First-principles data

1. ZrCaN2 (R-3m): r2SCANh (remark: without LO-TO splitting) highest optical phonon frequency at Γ 625 cm-1